DFT results

monoclinic Ta2O5 [C2/m] by PET-OMAD-S (machine-learned potential) → volume of the conventional unit cell 253.9 Å³, number of formula units Z 2
monoclinic Cd3SeTe2 [Cm] by MACE-MPA-0 (machine-learned potential) → conventional cell volume 827.0 Å³, number of atoms in the cell 24
monoclinic SnSi3O8 [C2/m] by PET-MAD-S 1.6 (machine-learned potential) → unit-cell volume 210.5 Å³, number of formula units Z 2
tetragonal Fe3Co [P4/mmm] by r2SCAN+rVV10 → volume of the unit cell (4 atoms) 45.36 Å³
trigonal PaRhP [P-3m1] by r2SCAN meta-GGA → unit cell volume (Z = 2) 110.2 Å³, volume per atom 18.37 Å³
orthorhombic Pd4InSn2Sb [Pmm2] by r2SCAN meta-GGA → unit cell volume (Z = 1) 152.4 Å³
orthorhombic GeB2Se5 [Pmmn] by r2SCAN+rVV10 → conventional cell volume (48 atoms) 1071 Å³, volume per atom 22.31 Å³
hexagonal CsNbBr3 [P-6m2] by r2SCAN+rVV10 → unit cell volume (10 atoms) 312.7 Å³
tetragonal BaNiSn3 [I4mm] by HISS+SOC → unit cell volume (Z = 2) 250.6 Å³, volume per atom 25.06 Å³
delta-Mn2GeO4 by r2SCAN+U → conventional cell volume (Z = 2) 144.5 Å³, volume per atom 10.32 Å³
Rb2K2Na4Se3S [I4mm] by r2SCAN meta-GGA → unit-cell volume 702.3 Å³, number of formula units Z 2
Ti3NbPdPt [I4/mmm] by HSE06 hybrid DFT → volume of the unit cell 385.1 Å³, number of formula units Z 4
orthorhombic CBrN [Imm2] by HSE06+D3 → unit-cell volume 154.3 Å³, number of atoms in the cell 6
dhcp Al [P63/mmc] by DFT-LDA → unit cell volume 63.85 Å³, number of atoms in the cell 4
cubic Rb2AgRhF6 [Fm-3m] by r2SCAN meta-GGA → volume of the unit cell 653.6 Å³, number of atoms in the cell 40
Ag2CuAl2 [C2/m] by EAM (force field) → unit cell volume 159.4 Å³, number of formula units Z 2